[r2SCAN] Rh5SnSi in #123 (remark: metallic, and in good metals electrons carry most of the heat): B/G = 2.71, longitudinal sound velocity = 5.60 km/s, shear wave velocity = 2.79 km/s, mean sound speed = 3.13 km/s, characteristic Debye temperature Θ = 378 K, amorphous limit of the lattice thermal conductivity = 1.0 W/(m·K)
[r2SCAN] Pd2SnSb in #57: PDOS(EF) of palladium 4d orbitals per eV per atom of Pd = 0.24, PDOS(EF) of tin 5s orbitals per eV per atom of Sn = 0.078, PDOS(EF) of tin 5p orbitals per eV per atom of Sn = 0.41, PDOS(EF) of antimony 5s orbitals per eV per atom of Sb = 0.064, PDOS(EF) of antimony 5p orbitals per eV per atom of Sb = 0.45
[r2SCAN] Zr5Ru4Ir in #123: volume per atom = 17.4 Å^3/atom
[r2SCAN] Ir4Zn2GaAl in #123: volume per atom = 13.5 Å^3/atom
[r2SCAN] Ba2NiLi in #160: lowest zone-centre optic mode frequency (negative when imaginary) = 40.28 cm⁻¹
[RPBE] CuSe3Br in #53 (remark: it relaxed far from the starting structure): formation energy per atom = -0.11 eV atom⁻¹
[r2SCAN] Mg3Ir4Ge4 in #71: absorption cross section per unit volume of a small sphere in water from 400 to 700 nm = 14 μm²/μm³, absorption cross section per unit volume of a small sphere in water from 700 to 1350 nm = 5.5 μm²/μm³
[r2SCAN+rVV10] Ag2HgTeBr2(310) surface in #36 (remark: perhaps lowered by a distortion): surface formation energy = 0.25 J/m²